[LDA] Ni2CoIn3 in Cmmm, #65: conventional cell volume (Z = 2) = 194.5 Å³
[PBEsol] SrLuAgSSe2 in Cmcm, #63: conventional cell volume (24 atoms) = 552.2 Å³
[r2SCAN] NiPSe in Pbca, #61: conventional cell volume = 378.5 Å³, number of formula units Z = 8, volume per atom = 15.77 Å³
[MACE-MPA-0 (machine-learned potential)] TiHfCN in R3m, #160: conventional cell volume (hexagonal axes, Z = 3) = 132.0 Å³
[r2SCAN+rVV10] SrGa2I8 in C2/m, #12: conventional cell volume (Z = 2) = 995.1 Å³, volume per atom = 45.23 Å³
[r2SCAN] Tc2FeAl3 in Pmmm, #47: conventional cell volume = 82.98 Å³, number of atoms in the cell = 6
[r2SCAN] LaCuSe2 in P63/mmc: conventional cell volume (8 atoms) = 267.6 Å³, volume per atom = 33.45 Å³
[PET-OMat-S (machine-learned potential)] MoW2N6 in C222, #21: conventional cell volume = 380.9 Å³, number of atoms in the cell = 18